Calculated properties

crystal, space group, theory, intrinsic conductivity per unit relaxation time (σ/τ) at T = 300 K [×10¹⁸ per Ω m s], intrinsic conductivity per unit relaxation time (σ/τ) at T = 600 K [×10¹⁸ per Ω m s], intrinsic conductivity per unit relaxation time (σ/τ) at T = 900 K [×10¹⁸ per Ω m s]
BaRh2Si9, "C2/c, no. 15", HSE06 with spin–orbit coupling, 0.0045, 0.32, 1.7